Simulation summary

[r2SCAN] trigonal SrSiTeO6 [P312]: mean phonon frequency ⟨ω⟩ for Sr atoms = 133 cm^-1, mean phonon frequency ⟨ω⟩ for Si atoms = 490 cm^-1, mean phonon frequency ⟨ω⟩ for Te atoms = 267 cm^-1, mean phonon frequency ⟨ω⟩ for O atoms = 505 cm^-1
[r2SCAN+rVV10 with HSE06 band edges] CaAl2Si2-type BaCd2As2 [P-3m1], C on As's site: acceptor ionization energy (0/−) = 0.01 eV, acceptor level (0/−) below E_c = 0.97 eV
[r2SCAN+rVV10] monoclinic C14H16FeN2O6 [P21/c]: intralayer hole effective mass = 8.8 mₑ, hole density-of-states effective mass = 5.3 mₑ, effective density of states for holes at T = 300 K = 3.1e+20 cm⁻³, spacing between the uppermost valence band and the next one of like spin = 0.00 eV, separation of the valence-band edges of the two spin channels = 1.19 eV
[r2SCAN with HSE06 band edges] tetragonal CaCuN [P42/mmc], oxygen atom occupying a nitrogen lattice site (ON), in the growth that favours it most (remark: further charges may be stable): formation energy with the Fermi level at midgap = 1.49 eV
[r2SCAN] tetragonal Y2PSb [P4/mmm]: minimum optical phonon frequency ω_min at the Γ point (imaginary modes negative) = 77.79 cm^-1
[r2SCAN] orthorhombic Yb3Cu6Sn5 [Immm] (remark: metallic, and in good metals electrons carry most of the heat): bulk-to-shear modulus ratio = 1.90, longitudinal sound velocity v_L = 3.88 km s⁻¹, transverse elastic wave velocity v_t = 2.16 km s⁻¹, average sound velocity = 2.41 km s⁻¹, Debye temperature = 267 K, theoretical minimum κ_L = 0.63 W m⁻¹ K⁻¹
[r2SCAN+rVV10] monoclinic Ag2TeSe2S [Cc]: energy spacing of the two uppermost valence bands = 0.04 eV
[r2SCAN] Zr4AuZn5 [C2/m]: unscreened free-electron (Drude) plasma energy = 3.08 eV, smallest principal Drude plasma energy ħω_p = 2.35 eV, ħω of the lowest plasmon = 14.76 eV, −ε′/ε″ (633 nm) = 0.08, solar absorptance at zero transmittance = 44 %, light transmittance τ_v of a 10 nm layer = 31 %
[r2SCAN+rVV10] triclinic C11H15ClN4O [P-1]: electron effective mass m_e* at 4° from a = 9.0 mₑ
[r2SCAN+rVV10] Al-terminated AlB2(0001) (aluminium diboride structure) with a Zn(0001) overlayer: work of separation W_sep = 1.19 J/m², work of adhesion W_ad (at most 2γ_metal) = 1.15 J/m², Young contact angle θ_Y = 0 degrees, interfacial separation = 2.31 Å
[r2SCAN+U] monoclinic Sr2GaMoO6 [P21/c], neutral strontium vacancy (VSr), Sr-rich: E_form = 5.64 eV
[r2SCAN+D3(BJ)] triclinic AgO2F6 [P-1], at 1 GPa: minimum optical phonon frequency ω_min at the Γ point (imaginary modes negative) = 87.66 cm^-1
[r2SCAN+rVV10] IrIBr6 [C2/m]: per-atom electron population of the occupied Ir(5d) states = 7.4, DOS-weighted average of E − E_F over occupied Ir 5d states = -3.22 eV, per-atom electron population of the occupied I(5p) states = 4.7, DOS-weighted average of E − E_F over occupied I 5p states = -2.34 eV, per-atom electron population of the occupied Br(4p) states = 5.2, DOS-weighted average of E − E_F over occupied Br 4p states = -2.67 eV
[r2SCAN] tetragonal Ti2TaCo [P4/mmm]: minimum titanium–cobalt bond distance d_min = 2.59 Å, minimum titanium–tantalum bond distance d_min = 2.89 Å
[r2SCAN] tetragonal tungsten(VI) oxide [P4/nmm]: calculated direct band gap = 0.922 eV [observed: WO3 (P21/c): smallest direct gap 3.5 eV (direct optical gap, photoelectrochemical)]
[SCAN] zhangpeishanite (barium chloride fluoride): formation energy = -3.66 eV atom⁻¹
[r2SCAN] monoclinic RuAsP [P2/m]: electronic band gap at the r2SCAN level without SOC = 0.31 eV [observed: RuAsP (phase not stated): band gap 0.8 eV]
[r2SCAN+rVV10] Cd4SeS3 [Pmn21], interstitial Ni: single-atom nickel binding energy in the host = -1.80 eV, volume occupied by a single inserted Ni atom = 10.1 Å3, net spin moment change of the simulation cell after inserting one nickel atom = 0.00 μ_B
[r2SCAN] orthorhombic Hf4CN3 [Cmmm]: absolute reflectance anisotropy between polarizations at 532 nm = 4 points
[r2SCAN] monoclinic Sr2ScF7 [P21/c]: V_zz(Sc) = -1.85 ×10²¹ V/m², asymmetry parameter of the electric field gradient at Sc = 0.72, magnitude of e²qQ/h at the Sc site = 9.84 MHz, highest-frequency Sc NQR line = 1.99 MHz
[r2SCAN] NaVF6 [C2/m]: formation energy = -3.03 eV atom⁻¹
[MS-PBEl] MgYCu2Si2 [P-3m1], on the lattice of MgYPt2Si2: density of states within about 0.2 eV of the Fermi energy = 0.345 states/eV per atom
[r2SCAN] Cs3Rb3AlF8 [R-3m]: V_zz(Cs) = 10.7 ×10²¹ V/m², asymmetry parameter of the electric field gradient at Cs = 0.88, magnitude of e²qQ/h at the Cs site = 0.886 MHz, highest-frequency Cs NQR line = 0.174 MHz, V_zz(Rb) = 6.89 ×10²¹ V/m², asymmetry parameter of the electric field gradient at Rb = 0.06
[HSE12] orthorhombic Pb4Sn3S7 [Imm2], -3% uniaxial strain along [100]: average volume per atom = 25.3 Å³ per atom